First-principles data

Calculations on a-Hf0.85Al0.15O1.353N0.382 with r²SCAN+rVV10 (remark: a learned potential made the glass) yield a mean Born charge (Al) of 2.98 e, a mean Born charge (Hf) of 4.87 e, a mean Born charge (N) of -3.07 e and a mean Born charge (O) of -2.52 e.